Computed values

| Compound | Space group | Functional | Remark | Total spin moment per formula unit [μB] |
|---|---|---|---|---|
| Ta2W3Au2 | I4/mmm | PBEsol | - | 0.00 |
| Mo3MnB4 | Pm, monoclinic | r2SCAN | - | 0.00 |
| Cs2UOI5 | I4mm, tetragonal | r2SCAN+U | - | 0.00 |
| MnCrGa2 | Fm-3m | BLYP | another spin order may be lower | 4.15 |
| Nb4V3Mn11 | P-3m1, trigonal | r2SCAN | - | 4.23 |
| Sc3IrSi3 | C2/m | r2SCAN | - | 0.00 |
| AgTlV2O6 | C2/c, monoclinic | r2SCAN | - | 0.00 |
| Mn2FeCo3P3 | Amm2, orthorhombic | PBEsol | another spin order may be lower | 7.95 |
| MnAlIn | Imma, orthorhombic | PBEsol | not the ground state | 1.45 |
| Co5Ir | P4/mmm, tetragonal | WC | another spin order may be lower | 8.03 |
| SbBr2F | Cm, monoclinic | optB86b-vdW | - | 0.00 |
| Co3Pd | Imm2, orthorhombic | PBEsol | another spin order may be lower | 5.48 |
| V4SiTe4S4 | F-43m, cubic | r2SCAN | - | 0.00 |
| Tl2Cu11Se7 | I4/mmm, tetragonal | r2SCAN | - | 0.00 |
| VIr2Te3Se3 | Cm | HSE06 | another spin order may be lower | 1.78 |
| Na2SrPuSe4 | P2/m, monoclinic | r2SCAN+rVV10 | - | 0.00 |
| Ru3Ag2Mn7 | P3m1 | r2SCAN | doubtful; another spin order may be lower | 22.86 |
| Mo2OsB2 | Pnnm, orthorhombic | r2SCAN | - | 0.00 |
| TiVSe4 | P2/m, monoclinic | r2SCAN+rVV10 | - | 1.20 |
| Ba4Nd4Cd4OF | I-4, tetragonal | r2SCAN+rVV10 | 4f moments left out; the magnetic order is undecided | 1.77 |
| CsKPa2Se6 | P-6m2 | r2SCAN+rVV10 | - | 0.00 |
| Na2O2 | Pnma, orthorhombic | r2SCAN | - | 0.00 |
| CsNbF6 | Fm-3m, cubic | PBE | - | 0.00 |
| Ag2AuF6 | P21/c, monoclinic | r2SCAN | - | 1.00 |